DFT results

formula	symmetry	functional	remark	hole effective mass (harmonic mean over directions) [m₀]
ScGaH$_4$F$_2$	No. 139	HSE	doubtful	0.540